{"formula": "Na2OsO4", "sg": "P-62m", "xc": "r2SCANh", "magnetic moment [Bohr magnetons per atom]": 0.00}
{"formula": "monoclinic Tl₂UTe₃", "sg": "C2/m", "xc": "r2SCAN+rVV10", "mean Bader charge on thallium atoms [e]": 0.46, "mean Bader charge on uranium atoms [e]": 1.73, "mean Bader charge on tellurium atoms [e]": -0.88}
{"formula": "trigonal LaAlTeO₆", "sg": "P312", "xc": "HSE06", "calculated minimum direct band gap [eV]": 5.75}
{"formula": "trigonal CsPdScCl₆", "sg": "P312", "xc": "r2SCAN+rVV10", "saturation magnetisation μ_0M_s [T]": 0.083}
{"formula": "triclinic TlCu₂SnCl₈", "sg": "P-1", "xc": "r2SCAN+U+rVV10", "distance to the convex hull [meV/atom]": 47, "mass density [g/cc]": 3.99, "E_form (SOC) [eV per atom]": -0.942}
{"formula": "tetragonal RbInS₂", "sg": "I4/mcm", "xc": "r2SCAN+rVV10", "elastic constant C11 [GPa]": 52.9, "elastic constant C12 [GPa]": 10.7, "elastic constant C13 [GPa]": 10.9, "elastic constant C33 [GPa]": 101, "elastic constant C44 [GPa]": 13.8, "elastic constant C66 [GPa]": 10.3}
{"formula": "NbV4W5", "sg": "P4/mmm", "xc": "r2SCAN", "Im ε_inter at ħω = 0.5 eV": 46, "Im ε_inter at ħω = 0.75 eV": 29, "Im ε_inter at ħω = 1 eV": 27, "Im ε_inter at ħω = 1.25 eV": 26, "Im ε_inter at ħω = 1.5 eV": 26, "Im ε_inter at ħω = 2 eV": 24}
{"formula": "PuOCl", "sg": "R-3m", "xc": "r2SCAN+rVV10", "magnetic moment [Bohr magnetons per atom]": 0.00}